Hf on Cd2SeTe(001) | r2SCAN with HSE06 band edges (remark: this method failed a lab check: a barrier's change between two contacts on one III–V crystal; this method failed a lab check: a barrier's change between two nitrides or other such compounds on Si or Ge) | barrier height Φ_Bn: -0.0540 eV | barrier height Φ_Bp: 1.15 eV